According to r²SCAN, rhombohedral Ce8Re13B12 (space group R-3m, rhombohedral) has a reflectivity at 450 nm of 53 %, a reflectivity at 550 nm of 53 %, a reflectivity at 633 nm of 56 % and a reflectivity at 650 nm of 56 %.